Simulation summary

With PET-OMAD-S (machine-learned potential), we obtain for Ba2CaMgPb2 (P21/c) (2 + 2 superlattice) a cell volume per atom of 35 Å^3/atom.
With HSE06 with spin–orbit coupling, we obtain for electrons in AgCuAl2O4 (P-6m2) a thermopower at 300 K for a doping level of 1e+18 cm⁻³ of -489 uV/K, a thermopower at 300 K for a doping level of 1e+19 cm⁻³ of -294 uV/K, a thermopower at 300 K for a doping level of 1e+20 cm⁻³ of -121 uV/K and a thermopower at 300 K for a doping level of 1e+21 cm⁻³ of -21 uV/K.
With r2SCAN, we obtain for V2Cu3Sb4 (P63/mmc) (no spin) a cell volume per atom of 18 Å^3/atom.
Calculations on Br6SnV2 (C2/m, monoclinic) with r²SCAN+U+rVV10 yield a number of 5s electrons per tin atom in filled states of 2.0, a Sn 5s-band center vs. VBM (occupied states) of -5.56 eV, a number of 5p electrons per tin atom in filled states of 1.5, a number of 3d electrons per vanadium atom in filled states of 3.7, a V 3d-band center vs. VBM (occupied states) of -1.09 eV and a number of 4p electrons per bromine atom in filled states of 5.4.
With r2SCAN, we obtain for Li2CrO4 (R-3) an electric field gradient Vzz at Cr of 1.00 ×10²¹ V/m², an EFG asymmetry (Cr) of 0.28, an unsigned quadrupole coupling constant (QCC) of Cr of 3.62 MHz and a position of the highest-frequency peak in the chromium NQR spectrum of 1.83 MHz.
With r²SCAN+U, we obtain for Cr2Mn3O12Si3 (Ia-3d, cubic) a vibrational free energy at 50 K of 82 meV atom⁻¹, a vibrational free energy at 100 K of 81 meV atom⁻¹, a vibrational free energy at 200 K of 75 meV atom⁻¹, a vibrational free energy at 298 K of 61 meV atom⁻¹, a vibrational free energy at 600 K of -12 meV atom⁻¹ and a vibrational free energy at 1000 K of -161 meV atom⁻¹.
Calculations on BiIn6Mg2 (C2/m, monoclinic) with r2SCAN yield a 46 component of the elastic stiffness tensor in Voigt notation of 1.3 GPa.
With r2SCAN, we obtain for Ag12Au3In (P4/mmm, tetragonal) a calculated band-gap energy (incl. SOC) of 0.00 eV.
Calculations on a neutral sulfur vacancy (V(S)) (site 4 of 5) in Cd3Mg2S5 (R3m, rhombohedral) (30 atoms/cell) with CAM-B3LYP yield a calculated largest Eg near the Fermi energy of 4.924 eV and a calculated HOMO-LUMO energy gap ΔEHL of 4.924 eV.
With r²SCAN+rVV10, we obtain for As2Cu2K3Rb (Pm, monoclinic) a number of 4s electrons per arsenic atom in filled states of 1.7, an As 4s-band center vs. VBM (occupied states) of -9.82 eV, a number of 4p electrons per arsenic atom in filled states of 4.6 and an As 4p-band center vs. VBM (occupied states) of -1.56 eV.
With r2SCAN, we obtain for Ca2Ge3Zn (Pmm2, orthorhombic) a reflectivity (450 nm) of 51 %, a reflectivity (550 nm) of 40 %, a reflectivity (633 nm) of 34 % and a reflectivity (650 nm) of 34 %.
Calculations on Cu2VZn3 (P4/mmm, tetragonal) with r2SCAN yield a number of 3d electrons per vanadium atom in filled states of 4.2, a barycentre of the filled part of the V 3d band referenced to the Fermi energy of -1.55 eV, a number of 3d electrons per copper atom in filled states of 9.8, a barycentre of the filled part of the Cu 3d band referenced to the Fermi energy of -3.38 eV, a number of 3d electrons per zinc atom in filled states of 10 and a barycentre of the filled part of the Zn 3d band referenced to the Fermi energy of -7.66 eV.
Calculations on Rb3CmBr6 (P21/c, monoclinic) with r²SCAN+rVV10 yield a Br 4p-band center vs. VBM (occupied states) of -1.06 eV.
With r2SCAN, we obtain for MnIn2Zr2S6 (C2/m) a 44 component of the elastic stiffness tensor in Voigt notation of 14.2 GPa, a 55 component of the elastic stiffness tensor in Voigt notation of 19.5 GPa, a 66 component of the elastic stiffness tensor in Voigt notation of 24.1 GPa, a 15 component of the elastic stiffness tensor in Voigt notation of -6.6 GPa, a 25 component of the elastic stiffness tensor in Voigt notation of 2.9 GPa and a 35 component of the elastic stiffness tensor in Voigt notation of 0.2 GPa.
Calculations on Hf2B3 (Cmcm) with PET-OMat-S (machine-learned potential) (remark: without LO-TO splitting) yield a highest optical phonon frequency at Γ of 757 cm^-1.
Calculations on Ba2LaO6W (P21/c, monoclinic) with r²SCAN+U yield an effective density of states for holes at T = 300 K of 3.9e+20 per cm³, a valence-band separation Ev1 − Ev2 within the VBM spin channel of 0.00 eV and a depth of the opposite-spin valence-band top below the VBM of 2.40 eV.
With r²SCAN with HSE06 band edges, we obtain for a copper vacancy (V(Cu)) in CuEr3S7Sn (P63, hexagonal) (remark: 4f levels left out) a (+/−) defect level above the top of the valence band of 0.41 eV and a (+/−) defect level below the bottom of the conduction band of 2.08 eV.
Calculations on Sc5NbGa6 (C2/m) with r2SCAN yield a number of 3d electrons per scandium atom in filled states of 1.9, a barycentre of the filled part of the Sc 3d band referenced to the Fermi energy of -1.81 eV, a number of 4d electrons per niobium atom in filled states of 4.4, a barycentre of the filled part of the Nb 4d band referenced to the Fermi energy of -1.80 eV, a number of 4s electrons per gallium atom in filled states of 1.1 and a barycentre of the filled part of the Ga 4s band referenced to the Fermi energy of -6.68 eV.
Calculations on Al3GaO6 (P-1, triclinic) with r2SCAN yield an energy separation ΔE to the next valence band of 0.34 eV.
Calculations on Ca4I5P (C2/m, monoclinic) with r2SCAN yield a bulk modulus of 20 GPa.
Calculations on Cu2GeS4Sr (C2, monoclinic) (300 K) with r2SCAN yield a phononic part of the thermal conductivity for heat flow along the crystallographic a axis of 0.79 W m⁻¹ K⁻¹, a lattice thermal conductivity along the b axis of 1.2 W m⁻¹ K⁻¹ and a LTC along the c-axis of 0.68 W m⁻¹ K⁻¹.
With r2SCAN, we obtain for the (001) surface plane of AlY (Cmcm, orthorhombic) (AlY termination above AlY) an E_vac − EF of 3.5 eV.
Calculations on Ti6PtSn (Pm-3) with r2SCAN yield an unscreened Drude plasma energy of 2.43 eV, a lowest plasmon energy of 17.05 eV, a localised surface plasmon Q factor (−ε1/ε2) for 633 nm light of 0.63, a solar absorptance at zero transmittance of 37 %, a visible transmittance T_vis at a film thickness of 10 nm of 28 % and a mean ε2 over 800–2500 nm (interband only, no Drude term) of 55.
With r2SCAN, we obtain for B6NbTa4 (Cmmm, orthorhombic) a mean Bader effective charge QB of Ta of 1.16 e, a mean Bader effective charge QB of Nb of 1.43 e and a mean Bader effective charge QB of B of -1.01 e.
With HSE06, we obtain for BeTe (P63mc, hexagonal) a calculated direct gap Eg^dir of 3.72 eV. In experiments on BeTe (F-43m), the smallest direct gap is 4.1 eV (298 K).
Calculations on 1T'-WTe2 (P21/m) with r²SCAN+rVV10 yield a 5d-projected local density of states at the Fermi level per eV per tungsten atom of 0.16, a 5s-projected local density of states at the Fermi level per eV per tellurium atom of 0.001 and a 5p-projected local density of states at the Fermi level per eV per tellurium atom of 0.11.
With r2SCAN, we obtain for HoIn3 (Pm-3m) an ε2 at 3 eV excluding the intraband (Drude) term of 10 and an ε2 at 5 eV excluding the intraband (Drude) term of 7.1.
Calculations on Mg3N4SrTi (I41/a, tetragonal) with r²SCAN shifted to the HSE06 gap yield a refractive index for 589 nm light polarised normal to the c axis of 2.39 and a refractive index along the c axis at 589 nm of 2.32.
With PBEsol, we obtain for Hg2SeTe5Zn4 (P3m1, trigonal) a cell volume per atom of 29 Å^3/atom.
Calculations on Ga5In3N8 (P3m1) with PET-OMAD-S (machine-learned potential) yield a softest optical mode frequency at q = 0 (negative if unstable) of 40.83 cm^-1.
With r2SCAN, we obtain for the (110) surface plane of Cu6NbS8Ta (P-4m2, tetragonal) a specific surface energy of 0.5 J/m2.
Calculations on mobile electrons in Cd2HgTe3 (Cmc21, orthorhombic) with HSE06 with spin–orbit coupling yield a thermopower at 600 K for a doping level of 1e+18 cm⁻³ of -252 uV/K and a thermopower at 600 K for a doping level of 1e+19 cm⁻³ of -100 uV/K.